Computed values

ZnPo (space group F-43m) by B3LYP -> unit cell volume 268.5 Å³, number of formula units Z 4
tetragonal ZrPdAg (space group I4mm) by mBEEF -> unit cell volume 106.9 Å³, number of atoms in the cell 6
hexagonal Nd₃HfSb₅ (space group P6₃/mcm) by r²SCAN+rVV10 -> unit cell volume (Z = 2) 489.4 Å³, volume per atom 27.19 Å³
trigonal Sn₂Ge₅Pb (space group P3m1) by MS2 -> unit cell volume (Z = 1) 221.3 Å³
orthorhombic Ag₂MnCrF₇ (space group Imma) by PBE+U -> unit cell volume 642.4 Å³, number of atoms in the cell 44
monoclinic ordered SiTe₀.₅S₀.₅ (space group Pm) by r²SCAN+rVV10 -> unit cell volume (4 atoms) 92.24 Å³
Au2O3 (space group Fdd2) by SevenNet-0 (machine-learned potential) -> unit cell volume (Z = 8) 568.1 Å³
monoclinic H₄NiO₂F₂ (space group C2/m) by BEEF-vdW -> unit cell volume 159.4 Å³, number of formula units Z 2
monoclinic Cd₈Sb₂Te₅ (space group C2/c) by r²SCAN+rVV10 -> unit cell volume (Z = 4) 1984 Å³
CuCd2GaTe4 (space group I-42m) by DFT (PBEsol) -> unit cell volume (Z = 2) 484.5 Å³
ScTiN (space group R-3m) by DFT (PBEsol) -> unit cell volume (hexagonal axes) 247.0 Å³, number of atoms in the cell 18
cubic ZnN₂O₆ (space group Pa3̄) by SevenNet-l3i5 (machine-learned potential) -> unit cell volume 443.6 Å³, number of atoms in the cell 36